Computed values

K3Y3TcO8 [R-3m] by DFT-r2SCAN → energy above hull 21 meV/atom, cohesive energy 5.68 eV/atom, density 4.16 g/cm³
potassium tetraperoxovanadate [I-42m, no. 121] by the study of doping limits (r2SCAN, against HSE06's band edges) → n-type doping limit below the conduction-band bottom 1.35 eV
BaSr4Al9 [R-3m] by DFT-r2SCAN → resistivity times mean free path along worst axis 68.3 ×10⁻¹⁶ Ω m²
LuAP [Imma, no. 74], (130) surface, top layer a half layer of LuO, then O by DFT-r2SCAN → outer atoms move out from slab middle (Lu) -0.40 Å, outer atoms move out from slab middle (O) -0.11 Å
orthorhombic germanium monosulfide [Pnma, no. 62], Ni_Ge by r2SCAN+rVV10 with HSE06 band edges (remark: further charges may be stable) → transition level above valence band (0/-1) 0.95 eV, transition level below conduction band (0/-1) 0.74 eV, transition level above valence band (-1/-3) 1.25 eV, transition level below conduction band (-1/-3) 0.44 eV
ordered Ba0.5Ca1.5Si5O3N6 [P1, no. 1] by DFT-r2SCAN → r2SCAN gap without the coupling 3.63 eV
Co2PdSe4 [Fd-3m, no. 227] by DFT-r2SCAN → elastic constant (C11) 132 GPa, elastic constant (C12) 95.4 GPa, elastic constant (C44) 36.1 GPa
PuPt [Cmcm] by DFT-r2SCAN → nearest neighbours (Pt–Pt) 2.94 Å, nearest neighbours (Pu–Pt) 2.96 Å
Fr2KCrH6 [Fm-3m] by DFT-r2SCAN → mean spins with what they induce (Cr) 3 μB
Y3Ir2Sn3 [Cmcm] by DFT-r2SCAN → nearest neighbours (Ir–Sn) 2.64 Å, nearest neighbours (Y–Ir) 2.99 Å
InGa5P6 [P-4m2, no. 115], Cu_i^0, relative to the pure elements, supercell of 24 atoms by DFT-r2SCAN → formation energy 2.30 eV
InxAl1−xN (x = 0.1875)/InxGa1−xN (x = 0.1875) heterojunction, coherently strained to (0001)-oriented GaN by HSE06 + SOC → electron barrier from the first layer into the second -0.863 eV, calculated first layer's gap 3.668 eV, calculated second layer's gap 2.385 eV
strontium gallium tantalate [I4/m, no. 87] by DFT-r2SCAN → electron Frohlich coupling 3.57, electron polaron binding 270 meV, electron polaron mass 3.9 m_e, hole Frohlich coupling 3.97, hole polaron binding 302 meV
shandite Rh3Tl2S2 by r2SCAN+rVV10, from the Fermi surface → mean plasma frequency 3.00 eV
BiAsTeSe2 [R3m, no. 160] by DFT-HSE06 → energy above competing phases 43 meV/atom
ScSbO4 [Cmmm, no. 65] by DFT-HSE06 → calculated band gap 3.38 eV